{"formula": "Y₂Ni₅Zn₅", "sg": "Pmmm, No. 47", "xc": "r2SCAN", "interband part of Im ε(ω) at a photon energy of 0.5 eV": 81, "interband part of Im ε(ω) at a photon energy of 0.75 eV": 45, "interband part of Im ε(ω) at a photon energy of 1 eV": 29, "interband part of Im ε(ω) at a photon energy of 1.25 eV": 20, "interband part of Im ε(ω) at a photon energy of 1.5 eV": 19, "interband part of Im ε(ω) at a photon energy of 2 eV": 16}
{"formula": "PrPt₅", "sg": "P6/mmm, No. 191", "xc": "r2SCAN", "interband part of Im ε(ω) at a photon energy of 3 eV": 15, "interband part of Im ε(ω) at a photon energy of 5 eV": 7.2}
{"formula": "Th", "sg": "Im-3m", "xc": "r2SCAN", "interband part of Im ε(ω) at a photon energy of 0.5 eV": 136, "interband part of Im ε(ω) at a photon energy of 0.75 eV": 106, "interband part of Im ε(ω) at a photon energy of 1 eV": 85, "interband part of Im ε(ω) at a photon energy of 1.25 eV": 70, "interband part of Im ε(ω) at a photon energy of 1.5 eV": 39, "interband part of Im ε(ω) at a photon energy of 2 eV": 26}
{"formula": "Ir₂Zn₃Al₈", "sg": "Cmmm, No. 65", "xc": "r2SCAN", "interband part of Im ε(ω) at a photon energy of 0.5 eV": 87, "interband part of Im ε(ω) at a photon energy of 0.75 eV": 54, "interband part of Im ε(ω) at a photon energy of 1 eV": 32, "interband part of Im ε(ω) at a photon energy of 1.25 eV": 17, "interband part of Im ε(ω) at a photon energy of 1.5 eV": 13, "interband part of Im ε(ω) at a photon energy of 2 eV": 13}
{"formula": "La₂AgZn₅", "sg": "Cmcm, No. 63", "xc": "r2SCAN", "interband part of Im ε(ω) at a photon energy of 0.5 eV": 90, "interband part of Im ε(ω) at a photon energy of 0.75 eV": 70, "interband part of Im ε(ω) at a photon energy of 1 eV": 47, "interband part of Im ε(ω) at a photon energy of 1.25 eV": 35, "interband part of Im ε(ω) at a photon energy of 1.5 eV": 24, "interband part of Im ε(ω) at a photon energy of 2 eV": 17}
{"formula": "AgGa₅Al₂", "sg": "P1, No. 1", "xc": "r2SCAN", "interband part of Im ε(ω) at a photon energy of 3 eV": 13, "interband part of Im ε(ω) at a photon energy of 5 eV": 2.3}
{"formula": "La₃Ni₃Al", "sg": "Cmcm, No. 63", "xc": "r2SCAN", "interband part of Im ε(ω) at a photon energy of 3 eV": 13, "interband part of Im ε(ω) at a photon energy of 5 eV": 5.1}
{"formula": "TaIr₄Al₃", "sg": "P4/mmm, No. 123", "xc": "r2SCAN", "interband part of Im ε(ω) at a photon energy of 3 eV": 13, "interband part of Im ε(ω) at a photon energy of 5 eV": 11}
{"formula": "Sr₂Sb₂Te", "sg": "I4/mmm, No. 139", "xc": "r2SCAN+rVV10", "interband part of Im ε(ω) at a photon energy of 3 eV": 3.9, "interband part of Im ε(ω) at a photon energy of 5 eV": 10}
{"formula": "V₄AuGaC₂", "sg": "P6̄m2, No. 187", "xc": "r2SCAN", "interband part of Im ε(ω) at a photon energy of 0.5 eV": 49, "interband part of Im ε(ω) at a photon energy of 0.75 eV": 50, "interband part of Im ε(ω) at a photon energy of 1 eV": 40, "interband part of Im ε(ω) at a photon energy of 1.25 eV": 32, "interband part of Im ε(ω) at a photon energy of 1.5 eV": 35, "interband part of Im ε(ω) at a photon energy of 2 eV": 26}
{"formula": "Zn4GaAl5", "sg": "C2/m", "xc": "r2SCAN", "interband part of Im ε(ω) at a photon energy of 0.5 eV": 108, "interband part of Im ε(ω) at a photon energy of 0.75 eV": 61, "interband part of Im ε(ω) at a photon energy of 1 eV": 46, "interband part of Im ε(ω) at a photon energy of 1.25 eV": 35, "interband part of Im ε(ω) at a photon energy of 1.5 eV": 25, "interband part of Im ε(ω) at a photon energy of 2 eV": 16}
{"formula": "MgCu₄Ag", "sg": "F4̄3m, No. 216", "xc": "r2SCAN", "interband part of Im ε(ω) at a photon energy of 0.5 eV": 110, "interband part of Im ε(ω) at a photon energy of 0.75 eV": 88, "interband part of Im ε(ω) at a photon energy of 1 eV": 36, "interband part of Im ε(ω) at a photon energy of 1.25 eV": 18, "interband part of Im ε(ω) at a photon energy of 1.5 eV": 9.4, "interband part of Im ε(ω) at a photon energy of 2 eV": 7.0}